We ran r2SCAN+rVV10 on BaIrBi₂ (Cmcm) and found that its E_above_hull is 93 meV atom⁻¹, its cohesive energy of the solid is 4.25 eV per atom, its D(EF) is 0.46 per eV per atom, its unrenormalized Sommerfeld coefficient γ0 is 4.40 mJ/(mol K²), its crystallographic density Dx is 10.45 g/cm³ and its ΔEf with SOC is -0.476 eV per atom.
We ran PBEsol+DMFT on Ru₂Ir₄CoCu (C222) and found that its γ is 28.672 mJ/(mol K²).
When the (110) surface plane of TiTaNbRh (F-43m) (8.9 Å film) is calculated with PBEsol+DMFT, the γ is 14.856 mJ/(mol K²).
When SrCuSF (P4/nmm) is calculated with DFT (r2SCAN), the vibrational entropy at 50 K is 15.6 J/(mol K), the vibrational entropy at 100 K is 46.0 J/(mol K), the vibrational entropy at 200 K is 97.2 J/(mol K), the vibrational entropy at 298 K is 132.8 J/(mol K), the vibrational entropy at 600 K is 200.0 J/(mol K) and the vibrational entropy at 1000 K is 250.4 J/(mol K).
When amorphous Co₅₈Nb₁₆Si₁₆B₁₀ is calculated with DFT (r2SCAN) (remark: a learned potential made the glass), the S_vib(300 K) is 3.12 k_B per atom and the energy of zero-point motion is 45.9 meV atom⁻¹.
We ran DFT (r2SCAN) on chalcopyrite CuInS₂ and found that its vibrational entropy at 50 K is 18.4 J/(mol K), its vibrational entropy at 100 K is 48.4 J/(mol K), its vibrational entropy at 200 K is 97.6 J/(mol K), its vibrational entropy at 298 K is 132.8 J/(mol K), its vibrational entropy at 600 K is 199.2 J/(mol K) and its vibrational entropy at 1000 K is 249.6 J/(mol K).
When MgInGa₄ (Immm) is calculated with DFT (r2SCAN), the E_above_hull is 83 meV atom⁻¹, the cohesive energy of the solid is 2.57 eV per atom, the D(EF) is 0.34 per eV per atom, the unrenormalized Sommerfeld coefficient γ0 is 4.74 mJ/(mol K²) and the crystallographic density Dx is 5.71 g/cm³.
We ran PBEsol+DMFT on the (110) surface plane of RhPt₂Al₃ (P4/mmm) (4.1 Å film) and found that its γ is 6.996 mJ/(mol K²).